Computed values

Within r²SCAN+rVV10, AlPS₄ (space group I222) is found to have an Al rms displacement from equilibrium along a, ⟨u_a²⟩^(1/2), at 298 K of 0.100 Å, an rms displacement of Al along the b axis at 298 K of 0.182 Å, an rms thermal displacement of Al atoms parallel to c at 298 K of 0.184 Å, a P rms displacement from equilibrium along a, ⟨u_a²⟩^(1/2), at 298 K of 0.099 Å, an rms displacement of P along the b axis at 298 K of 0.164 Å and an rms thermal displacement of P atoms parallel to c at 298 K of 0.157 Å.
LiSr3Be3(BO3)3F4 (space group R3m) was studied in GW (G₀W₀@r²SCAN), where its calculated minimum direct band gap equals 8.43 eV, its VBM quasiparticle weight Z equals 0.81, its spectral weight of the quasiparticle peak at the CBM equals 0.88, its calculated energy gap including spin-orbit interaction equals 8.42 eV and its calculated direct band gap with SOC equals 8.43 eV.
PdCuAsS (space group P4/nmm) was studied in r²SCAN, where its volume equals 21 Å³ per atom.
Mg₂PN₃ (100) (Cmc2₁) on top of CuAlTe₂ (110) (I-42d) was studied in r²SCAN+rVV10 with HSE06 band edges, where its barrier height for holes going from Mg₂PN₃ to CuAlTe₂ equals -0.762 eV and its barrier height for electrons going from CuAlTe₂ to Mg₂PN₃ equals 2.28 eV.
Within HSE06, NbV2C (space group Cmcm) is found to have a ΔHf of -0.5 eV atom⁻¹.
Cu5ZnAl2 (space group P4/mmm) was studied in r²SCAN, where its number of electrons in occupied 3d states per Cu atom equals 9.8, its centre of gravity of the occupied Cu 3d states with respect to the Fermi energy equals -3.69 eV, its number of electrons in occupied 3d states per Zn atom equals 10, its centre of gravity of the occupied Zn 3d states with respect to the Fermi energy equals -8.00 eV, its number of electrons in occupied 3p states per Al atom equals 3.0 and its centre of gravity of the occupied Al 3p states with respect to the Fermi energy equals -4.03 eV.
Within r²SCAN, K3Nd2ErO6 (space group C2/m) is found to have a ΔHf of -2.9 eV atom⁻¹.
Cu₂GeSb₂S₆ (space group C2) was studied in optB86b-vdW, where its volumetric mass density equals 4.08 g/cc and its energy relative to the most stable decomposition products equals 72 meV atom⁻¹.
N on Se's site in ScPSe3S (space group P-1) (site 2i at 0.12 0.54 0.79, in the growth that favours it most) was studied in r²SCAN+rVV10 with HSE06 band edges, where its midgap formation energy equals 1.58 eV.
BaO₃ (space group P-42₁m) (carriers: electrons) was studied in PBEsol, with HSE06's band energies, where its conduction-band density-of-states mass from the HSE06 band structure equals 1.56 mₑ.
Zr₄CoSi (space group P4/mcc) was studied in r²SCAN + SOC, where its Co orbital moment for magnetization along the c axis equals 0.044 μ_B and its Co orbital moment for magnetization along the a axis equals 0.037 μ_B.
GaSbS₃ (space group Pnma) was studied in HSE06, where its calculated band-gap energy equals 2.2 eV.
A gallium atom occupying a zinc lattice site (Ga_{Zn}) in Ti₃WZn₂ (space group P4/mmm) (1 of 8 replaced) was studied in LDA, where its density of states N(E) averaged over approximately EF ± 0.4 eV equals 0.871 states/eV per atom.
MgNiFeO(PO₄)₂ (space group Pnma) was studied in r²SCAN+U shifted to the HSE06 gap, where its calculated optical absorption onset relative to Eg equals 0.02 eV, its absorption threshold for vertical transitions at α = 10 μm⁻¹ equals 1.29 eV, its 589 nm absorption coefficient due to k-conserving transitions equals 11 per μm and its ideal PCE at 0.5 μm absorber thickness (direct transitions only) equals 32.2 %.
P4/mmm NbIr(110) on F-43m AlP(110) was studied in r²SCAN+rVV10 (remark: this method failed a lab check: work of separation), where its work of separation equals 2.93 J m-2.
Within r²SCAN, Sc3Zr4Al (space group Immm) is found to have an ωp of 2.86 eV, a Fermi velocity vF (rms) of 3.01 ×10⁵ m/s, an interconnect figure of merit ρλ of 19.5 ×10⁻¹⁶ Ω m², a minimum plasma frequency of 2.06 eV, a maximum Drude plasma frequency of 3.91 eV and a product of resistivity and electron mean free path along the most favourable axis of 11.2 ×10⁻¹⁶ Ω m².